{"formula": "6H-SiC(0001) covered by TaPd2", "xc": "r2SCAN with HSE06 band edges", "remark": "this method failed its lab check", "electron barrier [eV]": 1.10, "hole barrier [eV]": 1.81}
{"formula": "Si2CN4(100) contacted by fcc Co(110)", "xc": "r2SCAN+rVV10 with HSE06 band edges", "remark": "this method failed a lab check: a barrier's change between two metals on one substrate", "electron barrier [eV]": 2.93, "hole barrier [eV]": 2.84}